{"formula": "Cd5ZnSe6", "sg": "R3", "xc": "PET-MAD-S 1.6 (machine-learned potential)", "unit-cell volume (hexagonal axes, 36 atoms) [Å³]": 997.5, "volume per atom [Å³]": 27.71}
{"formula": "AgIO3", "sg": "Pca21", "xc": "vdW-DF-cx", "unit-cell volume [Å³]": 598.4, "number of formula units Z": 8}
{"formula": "Ca2La3Ge5", "sg": "No. 63", "xc": "DFT (r2SCAN)", "unit-cell volume (Z = 8) [Å³]": 2099, "volume per atom [Å³]": 26.24}
{"formula": "Sr2ScO3Cl", "sg": "No. 129", "xc": "r2SCAN+rVV10", "unit-cell volume [Å³]": 231.8, "number of formula units Z": 2, "volume per atom [Å³]": 16.56}
{"formula": "Sc3ZrAs2", "sg": "P-4m2", "xc": "DFT (LDA)", "unit-cell volume [Å³]": 112.7, "number of atoms in the cell": 6}
{"formula": "Cu2CdIn2Se5", "sg": "No. 8", "xc": "DFT-PBEsol", "unit-cell volume (20 atoms) [Å³]": 497.0}
{"formula": "Pb6S2Te3Se", "sg": "No. 8", "xc": "DFT-PBEsol", "unit-cell volume (Z = 2) [Å³]": 715.3, "volume per atom [Å³]": 29.81}
{"formula": "ZrVH3", "sg": "No. 63", "xc": "DFT-PBEsol", "unit-cell volume [Å³]": 171.2, "number of formula units Z": 4}
{"formula": "antiperovskite Ca3GeN", "xc": "DFT (r2SCAN)", "unit-cell volume (Z = 1) [Å³]": 110.3}
{"formula": "Sb3AlN3As", "sg": "No. 156", "xc": "DFT-PBEsol", "unit-cell volume (Z = 1) [Å³]": 141.4}
{"formula": "Nb3MoRu5Co3", "sg": "No. 25", "xc": "revTPSS", "unit-cell volume [Å³]": 165.7, "number of formula units Z": 1}
{"formula": "chalcopyrite ZnSiP2", "sg": "I-42d", "xc": "DFT (r2SCAN)", "unit-cell volume (Z = 4) [Å³]": 301.8, "volume per atom [Å³]": 18.86}
{"formula": "Ba2CuInS4", "sg": "No. 14", "xc": "DFT (r2SCAN)", "unit-cell volume (Z = 4) [Å³]": 828.2}
{"formula": "NaAg2TiF7", "sg": "No. 8", "xc": "PET-MAD-S 1.6+D3(BJ) (machine-learned potential)", "unit-cell volume [Å³]": 279.1, "number of atoms in the cell": 22, "volume per atom [Å³]": 12.69}
{"formula": "CdCl3", "sg": "No. 5", "xc": "DFT-PBEsol", "unit-cell volume [Å³]": 514.8, "number of atoms in the cell": 16, "volume per atom [Å³]": 32.18}
{"formula": "AgMo3", "sg": "No. 65", "xc": "DFT-PBE", "unit-cell volume (Z = 2) [Å³]": 130.0, "volume per atom [Å³]": 16.25}